Calculated properties

r2SCAN+U predicts that MgFe₄(PO₄)₄ (P-1, #2) has a Bader partial charge averaged over Mg sites of 1.78 e, a Bader partial charge averaged over Fe sites of 1.75 e, a Bader partial charge averaged over P sites of 3.88 e and a Bader partial charge averaged over O sites of -1.52 e.